Calculated properties

[PBEsol+DMFT] ScTi3Co16Au4 (P-43m): coefficient of the T-linear term in the electronic heat capacity = 338.9 mJ/(mol K²)
[PBEsol+DMFT] Co2Zn2Ge (P-3m1): coefficient of the T-linear term in the electronic heat capacity = 7.775 mJ/(mol K²)
[PBEsol+DMFT] FeSnAl (I4mm), on the lattice of FeGaAl: coefficient of the T-linear term in the electronic heat capacity = 14.568 mJ/(mol K²)
[PBEsol+DMFT] TaGeSb, slab model of the (100) surface, about 7 Å thick (on the ordered crystal's own axes), with Nb for the outermost Ta: coefficient of the T-linear term in the electronic heat capacity = 10.896 mJ/(mol K²)
[PBEsol+DMFT] Ir2CoPt (P4mm), (110) surface, 5.7 Å film: coefficient of the T-linear term in the electronic heat capacity = 29.936 mJ/(mol K²)
[PBEsol+DMFT] ordered V3Al0.5Ga0.5 (Pm-3), 1 + 1 superlattice: coefficient of the T-linear term in the electronic heat capacity = 30.648 mJ/(mol K²)
[PBEsol+DMFT] MoAl5 (R-3c): coefficient of the T-linear term in the electronic heat capacity = 4.056 mJ/(mol K²)
[PBEsol+DMFT] TaWV2S8 (Pmm2), +2.4% biaxial strain in the (010) plane, other dimensions held: coefficient of the T-linear term in the electronic heat capacity = 34.07 mJ/(mol K²)